Computed values

GeHfN4Sn2 (Cm) / PET-OMAD-S (machine-learned potential) / unit cell volume 243.1 Å³ / number of atoms in the cell 16
tetragonal tungsten monoboride / PET-OMAD-S (machine-learned potential) / unit cell volume (Z = 8) 164.5 Å³
Hg2RbScTe4 (I222) / HSE06 / unit-cell volume (16 atoms) 654.2 Å³
TlCrS2 (R3m) / HSE06+D3 / unit-cell volume (hexagonal axes, Z = 3) 241.7 Å³
Tl2ZrCl6 (thallium zirconium chloride) (P21/c) / r²SCAN+rVV10 / unit-cell volume 492.5 Å³ / number of atoms in the cell 18
GeRh8 (I4/mmm) / CHGNet 0.3.0 (machine-learned potential) / volume of the unit cell 258.3 Å³ / number of atoms in the cell 18
Mo3TaTi2 (Cmmm) / EAM (force field) / unit cell volume (Z = 2) 198.8 Å³
beta-molybdenum ditelluride / rev-vdW-DF2 / cell volume V 306.0 Å³ / number of formula units Z 4 / volume per atom 25.50 Å³
Cu2O (Pn-3m) / r²SCAN+D3(BJ) / unit cell volume (6 atoms) 76.69 Å³
GaHf3Zn2 (P-3m1) / LDA / unit cell volume (Z = 1) 101.4 Å³
AgCu21Ir2 (P2/m) / PET-MAD-S 1.6 (machine-learned potential) / conventional cell volume 288.8 Å³ / number of formula units Z 1
Al11La6NbO28 (C2) / r²SCAN / volume of the unit cell 1144 Å³ / number of atoms in the cell 92
In2Al2N3As (Cm) / r²SCAN / unit cell volume 248.9 Å³ / number of atoms in the cell 16
CrTi2TaC4 (Cmmm) / PBE / unit cell volume (16 atoms) 161.3 Å³
PtCuTe4 (P2/m) / r²SCAN / cell volume V (6 atoms) 151.2 Å³
CaGd2Te4 (C2/m) / r²SCAN+rVV10 / volume of the conventional unit cell (Z = 2) 490.3 Å³